Simulation summary

DFT-PBEsol gives monoclinic Ga₃B₅In₄P₈As₄ [C2, no. 5] a volume of the conventional unit cell (48 atoms) of 880.5 Å³ and a volume per atom of 18.34 Å³.

DFT-r2SCAN predicts that rhombohedral Hf₃Ru₄Zn [R3̄m, no. 166] has a cell volume (hexagonal axes) of 382.6 Å³, a number of atoms in the cell of 24 and a volume per atom of 15.94 Å³.

DFT-PBE gives tetragonal Na₂MnGe₂Se₆ [I4/mcm, no. 140] a unit-cell volume of 1215 Å³ and a number of atoms in the cell of 44.

DFT-r2SCAN predicts that monoclinic TaNb₃Ni₂Si₄ [Cm, no. 8] has a cell volume V (20 atoms) of 281.6 Å³ and a volume per atom of 14.08 Å³.

PET-OMAD-S (machine-learned potential) predicts that D022 NbAl3 [I4/mmm] has a volume of the unit cell (8 atoms) of 125.2 Å³.

DFT (LDA) predicts that cubic Pb [Fm3̄m, no. 225] has a cell volume V (4 atoms) of 118.9 Å³.

DFT-r2SCAN predicts that rhombohedral MnCuP [R3̄m, no. 166] has a unit-cell volume (hexagonal axes, 18 atoms) of 263.0 Å³.

DFT-PBEsol predicts that Ti2WHf3 [P4/mmm] has a unit-cell volume of 112.7 Å³ and a number of formula units Z of 1.

r²SCAN+rVV10 predicts that half-Heusler LiZnSb has a cell volume of 240.8 Å³ and a number of formula units Z of 4.

DFT-r2SCAN predicts that monoclinic SrRh₂(SeO₃)₄ [P2/m, no. 10] has a unit cell volume of 265.4 Å³ and a number of formula units Z of 1.

DFT-PBEsol gives tetragonal Pt₃ZnGa₂ [P4/mmm, no. 123] a volume of the conventional unit cell of 86.74 Å³ and a number of formula units Z of 1.

DFT-PBEsol gives hexagonal YSi₂ a volume of the unit cell of 55.81 Å³ and a number of atoms in the cell of 3.

DFT-PBEsol gives orthorhombic ordered SrS₀.₂₅Se₀.₇₅ [Cmmm, no. 65] a volume of the conventional unit cell of 465.1 Å³ and a number of atoms in the cell of 16.

PET-OMAD-S (machine-learned potential) predicts that antiperovskite Ti₃InC [Pm3̄m, no. 221] has a unit-cell volume of 74.04 Å³ and a number of atoms in the cell of 5.

SCAN gives rhombohedral Mg₄Ge₃Se₅Te₂ [R3m, no. 160] a volume of the conventional unit cell (hexagonal axes) of 954.7 Å³ and a number of atoms in the cell of 42.

MACE-MPA-0 (machine-learned potential) gives hexagonal Ir₆AgNi [P6̄m2, no. 187] a conventional cell volume of 114.9 Å³, a number of formula units Z of 1 and a volume per atom of 14.36 Å³.

DFT-PBEsol gives cubic Li₂PdAl [F4̄3m, no. 216] a cell volume (Z = 4) of 219.8 Å³.

SCAN+rVV10 predicts that bridgmanite (MgSiO₃) [Pnma, no. 62] has a volume of the conventional unit cell (20 atoms) of 161.0 Å³ and a volume per atom of 8.049 Å³.

MACE-MPA-0 (machine-learned potential) gives rhombohedral InAlO₃ [R32, no. 155] a conventional cell volume (hexagonal axes) of 325.4 Å³, a number of atoms in the cell of 30 and a volume per atom of 10.85 Å³.

DFT-r2SCAN gives tetragonal Ti₂RuRhCo₂Al₂ [P4̄m2, no. 115] a unit cell volume (8 atoms) of 105.2 Å³.

MEAM (force field) predicts that tetragonal PtNi₄ [I4/m, no. 87] has a volume of the unit cell (Z = 2) of 117.4 Å³.

DFT-r2SCAN gives monoclinic AlGaPBi [Cc, no. 9] a cell volume (16 atoms) of 407.5 Å³.

DFT-r2SCAN gives tetragonal LiZn₂ScO₄ [I4̄, no. 82] a cell volume of 192.1 Å³, a number of atoms in the cell of 16 and a volume per atom of 12.00 Å³.

DFT-r2SCAN gives CaCu2In2S5 [P1] a unit cell volume of 458.8 Å³, a number of atoms in the cell of 20 and a volume per atom of 22.94 Å³.

DFT-r2SCAN predicts that hexagonal GaN [P6₃mc, no. 186] has a unit cell volume of 404.4 Å³ and a number of formula units Z of 12.

DFT-PBEsol predicts that hexagonal CrSn₂ [P6₂22, no. 180] (remark: not the ground state) has a volume of the conventional unit cell of 177.4 Å³ and a number of formula units Z of 3.

DFT-r2SCAN predicts that zinc-blende CdS [F-43m] has a unit-cell volume (Z = 4) of 203.1 Å³.

r²SCAN+rVV10 gives monoclinic RuNF₂ [Cc, no. 9] a unit cell volume of 191.0 Å³ and a number of formula units Z of 4.

DFT-r2SCAN gives cubic Ta₃Mo₅ [Im3̄m, no. 229] a cell volume (Z = 2) of 262.1 Å³.

r²SCAN+D3(BJ) predicts that monoclinic TiPt₂S₄Te₂ [C2/m, no. 12] has a unit cell volume of 400.6 Å³ and a number of formula units Z of 2.

PET-OMAD-S (machine-learned potential) predicts that cubic Al₄AsN₃ [Pm3̄m, no. 221] has a unit cell volume (8 atoms) of 88.15 Å³.

DFT-HSE06 gives NaLaTi2O6 [R3] a unit-cell volume (hexagonal axes) of 343.6 Å³ and a number of atoms in the cell of 30.